According to GFN1-xTB (tight binding), triclinic SnGe5Si10 (space group P1) has a conventional cell volume (16 atoms) of 371.5 Å³.
At the GGA-PBEsol level, B2 CuPd (space group Pm-3m) shows a cell volume V (2 atoms) of 25.99 Å³.
According to r²SCAN+SOC, cubic RuV3 (space group Fm-3m) has a unit cell volume of 210.2 Å³ and a number of atoms in the cell of 16.
At the GGA-PBEsol level, tetragonal HgBe4Te5 (space group I-4m2) shows a unit cell volume (20 atoms) of 486.3 Å³.
According to GFN1-xTB (tight binding), tetragonal Ge2Sn (space group I41/amd) has a cell volume of 320.9 Å³ and a number of formula units Z of 4.
According to r²SCAN+rVV10, tetragonal BiAl2As (space group I-42d) has a unit cell volume (16 atoms) of 429.4 Å³.
According to GGA-PBE, TaC (space group F-43m) has a cell volume V of 112.9 Å³ and a number of atoms in the cell of 8.
According to PBE+D3(BJ), W2MoReTe8 (space group Pm) has a cell volume (Z = 1) of 292.7 Å³.
At the r²SCAN+U level, Rb2Na4Co2O5 (space group P42/mnm) shows a cell volume (Z = 2) of 420.2 Å³.
According to DFT-LDA, BaSe3 (space group P-421m) has a cell volume (Z = 2) of 208.1 Å³.
According to rVV10, Hf2TiSb (space group P4/mmm) has a conventional cell volume of 84.38 Å³, a number of formula units Z of 1 and a volume per atom of 21.10 Å³.
At the rVV10 level, W2Mo2Te5Se3 (space group Pm) shows a conventional cell volume of 296.8 Å³, a number of atoms in the cell of 12 and a volume per atom of 24.73 Å³.
At the GFN1-xTB (tight binding) level, rhombohedral CSi3 (space group R3m) (remark: doubtful: it relaxed to a cell whose proportions differ from the given one's by over 8%) shows a volume of the conventional unit cell (hexagonal axes) of 195.2 Å³ and a number of atoms in the cell of 12.
According to r²SCAN, NaAgO (space group I4/mmm) has a conventional cell volume of 408.7 Å³, a number of atoms in the cell of 24 and a volume per atom of 17.03 Å³.
According to GGA-PBE, monoclinic SnHfGeSi3N8 (space group Pm) has a cell volume V of 181.3 Å³ and a number of formula units Z of 1.
According to r²SCAN, tetragonal potassium tetraperoxoniobate (K3Nb(O2)4) (space group I-42m) has a volume of the unit cell of 359.8 Å³, a number of atoms in the cell of 24 and a volume per atom of 14.99 Å³.